formula  method  remark  result
Na$_2$O(110)/AlSb(110) interface  r2SCAN+rVV10 with HSE06 band edges  -  valence band lineup (Na$_2$O measured from AlSb) -1.38 eV; conduction band lineup (Na$_2$O measured from AlSb) 0.66 eV
AgSbF$_6$(100)/AgInO$_2$(01$\bar{1}$2) interface  r2SCAN+rVV10 with HSE06 band edges  -  valence band lineup (AgSbF$_6$ measured from AgInO$_2$) -1.57 eV; conduction band lineup (AgSbF$_6$ measured from AgInO$_2$) 0.15 eV
P21/c NdSe2(100) on I-4 Cu2ZnSnSe4(001)  r2SCAN+rVV10 with HSE06 band edges  4f levels left out  valence band lineup (NdSe$_2$ measured from Cu$_2$ZnSnSe$_4$) -0.0210 eV; conduction band lineup (NdSe$_2$ measured from Cu$_2$ZnSnSe$_4$) -0.340 eV
WSe$_2$(0001)/CsO(010) interface  r2SCAN+rVV10 with HSE06 band edges  -  valence band lineup (WSe$_2$ measured from CsO) -0.299 eV; conduction band lineup (WSe$_2$ measured from CsO) -2.11 eV
CaIn$_2$P$_2$(0001)/UO$_2$F$_2$(0001) interface  r2SCAN+rVV10 with HSE06 band edges  -  valence band lineup (CaIn$_2$P$_2$ measured from UO$_2$F$_2$) 2.30 eV; conduction band lineup (CaIn$_2$P$_2$ measured from UO$_2$F$_2$) -0.867 eV
AgAlSe$_2$(110)/AlInP$_2$(100) [zincblende (110)] interface, coincidence cell 2  r2SCAN+rVV10  this method missed its lab check  valence band lineup (AgAlSe$_2$ measured from AlInP$_2$) -0.21 eV; conduction band lineup (AgAlSe$_2$ measured from AlInP$_2$) -0.24 eV
MgAl$_2$O$_4$(111)/GdTaO$_4$(001) interface  r2SCAN+rVV10 with HSE06 band edges  4f levels left out  valence band lineup (MgAl$_2$O$_4$ measured from GdTaO$_4$) 0.69 eV; conduction band lineup (MgAl$_2$O$_4$ measured from GdTaO$_4$) 2.36 eV
P-4m2 AlInP2(100) [zincblende (110)] on I-42d SiO2(100)  r2SCAN+rVV10 with HSE06 band edges  -  valence band lineup (AlInP$_2$ measured from SiO$_2$) 3.82 eV; conduction band lineup (AlInP$_2$ measured from SiO$_2$) -1.82 eV
CdSiAs$_2$(101)/LiRhO$_2$(10$\bar{1}$4) interface  r2SCAN+rVV10 with HSE06 band edges  -  valence band lineup (CdSiAs$_2$ measured from LiRhO$_2$) 0.75 eV; conduction band lineup (CdSiAs$_2$ measured from LiRhO$_2$) -1.18 eV
SnS(100)/AlTaO$_4$(010) interface  r2SCAN+rVV10 with HSE06 band edges  -  valence band lineup (SnS measured from AlTaO$_4$) 2.97 eV; conduction band lineup (SnS measured from AlTaO$_4$) -0.782 eV
Ama2 Sr2GeSe4(100) on F-43m LiAlGe(110), fit 2  r2SCAN+rVV10 with HSE06 band edges  -  valence band lineup (Sr$_2$GeSe$_4$ measured from LiAlGe) -2.53 eV; conduction band lineup (Sr$_2$GeSe$_4$ measured from LiAlGe) -0.219 eV
trigonal La$_2$O$_3$(0001)/BaSiF$_6$(11$\bar{2}$0) interface  r2SCAN+rVV10 with HSE06 band edges  -  valence band lineup (La$_2$O$_3$ measured from BaSiF$_6$) 4.08 eV; conduction band lineup (La$_2$O$_3$ measured from BaSiF$_6$) -0.96 eV